With PET-OMat-S (machine-learned potential), we obtain for tetragonal TiV4Mo3 (P4/mmm, #123) a unit cell volume of 116.9 Å³ and a number of formula units Z of 1.
With optB86b-vdW, we obtain for rhombohedral Li2Pd (R-3m, #166) a unit cell volume (hexagonal axes) of 137.9 Å³, a number of atoms in the cell of 9 and a volume per atom of 15.32 Å³.
Calculations on orthorhombic Sc2HfZrTi4Sb4 (Amm2, #38) with r2SCAN+SOC yield a unit cell volume of 493.7 Å³, a number of formula units Z of 2 and a volume per atom of 20.57 Å³.
Calculations on NbWCN (I41md) with vdW-DF2 yield a unit cell volume (16 atoms) of 188.6 Å³.
Calculations on Cd2Zn2Te3S (C2) with r2SCAN+rVV10 yield a unit cell volume (16 atoms) of 457.8 Å³.
With rigid-ion Morse (force field), we obtain for monoclinic SnSi2O6 (C2, #5) a unit cell volume (18 atoms) of 266.9 Å³.
With rev-vdW-DF2, we obtain for GaBP2 (R3m) a unit-cell volume (hexagonal axes) of 192.7 Å³, a number of atoms in the cell of 12 and a volume per atom of 16.06 Å³.
With PBEsol, we obtain for cubic ScHfZn2 (Fm-3m, #225) a cell volume of 281.2 Å³ and a number of atoms in the cell of 16.